crystal, functional, remark, vibrational entropy at 300 K [k_B per atom], zero-point vibrational energy (ZPVE) [meV per atom]
amorphous La83Zr17 oxide, r2SCAN+rVV10, a learned potential made the glass, 3.09, 50.6
amorphous Hf65Mg27Sr8 oxynitride with 6% N, r2SCAN+rVV10, a learned potential made the glass, 2.44, 66.7
amorphous Ge20Sb29Te44Se7, r2SCAN+rVV10, a learned potential made the glass, 5.75, 19.1
amorphous Zr58Hf42 oxynitride with 20% N, r2SCAN+rVV10, a learned potential made the glass, 2.36, 67.9